DFT results

r2SCAN+rVV10 predicts that amorphous Hf0.64Sc0.36Ox (remark: a learned potential made the glass; this method failed its lab check; its conductivities tend to be low) has a Allen-Feldman thermal conductivity at 300 K of 0.881 W/(m K) and a thermal diffusivity at 300 K of 0.346 mm²/s.